First-principles data

Formula & Space group & Functional & Result \\
\hline
BaCaRe2N4 & P4/mmm & DFT (r2SCAN) & cell volume V 115.5 Å³; number of atoms in the cell 8 \\
Cr$_2$AlO$_4$ & I4$_1$/amd, No. 141 & DFT-PBE & cell volume V 286.0 Å³; number of atoms in the cell 28; volume per atom 10.21 Å³ \\
Sc3In2Ga3 & P-6m2 & CHGNet 0.3.0 (machine-learned potential) & cell volume V 169.0 Å³; number of atoms in the cell 8 \\
titania-II & - & DFT (r2SCAN) & cell volume V (Z = 4) 122.6 Å³ \\